DFT results

Ru3Ti2Y [P4/mmm, tetragonal]; DFT-LDA; unit cell volume: 91.53 Å³; number of formula units Z: 1; volume per atom: 15.25 Å³
CNTi4 [Cmmm, orthorhombic]; GGA-PBEsol; unit cell volume: 149.1 Å³; number of atoms in the cell: 12; volume per atom: 12.43 Å³
BaCoO2 [C2/c, monoclinic]; r²SCAN; unit cell volume: 525.8 Å³; number of atoms in the cell: 32
Se3Sn2Tl [P-3m1, trigonal]; r2SCAN+rVV10; unit cell volume: 162.9 Å³; number of atoms in the cell: 6
AgBaZn2 [R3m, rhombohedral]; r²SCAN; unit cell volume (hexagonal axes, 12 atoms): 307.3 Å³
BaHgGe2O6 [C2/c]; r²SCAN; unit cell volume: 607.2 Å³; number of formula units Z: 4
Ge4SSe3 [Pm, monoclinic]; rVV10; unit cell volume: 194.2 Å³; number of formula units Z: 1
TiIn [Pmma]; GGA-PBEsol; unit cell volume: 74.50 Å³; number of atoms in the cell: 4; volume per atom: 18.62 Å³
Ag2PtSr6 [P21/c, monoclinic]; r²SCAN; unit cell volume: 703.1 Å³; number of atoms in the cell: 18
CaLaPd2 [Pmc21, orthorhombic]; r²SCAN; unit cell volume (Z = 2): 195.2 Å³
C3Os2Ta3 [I4/mmm, tetragonal]; r²SCAN; unit cell volume (16 atoms): 192.3 Å³; volume per atom: 12.02 Å³
c-Si; r²SCAN; unit cell volume: 160.9 Å³; number of atoms in the cell: 8
Al2Cl8Sr [P2/c, monoclinic]; r2SCAN+rVV10; unit cell volume: 598.6 Å³; number of formula units Z: 2
Nb3V2Cr [Cmmm]; r²SCAN; unit cell volume (12 atoms): 184.5 Å³
Mn3NpO6F2 [C2/m]; r2SCAN+U; unit cell volume (Z = 2): 296.2 Å³
Nb3WO8 [C2/m]; GGA-PBE; unit cell volume: 283.0 Å³; number of atoms in the cell: 24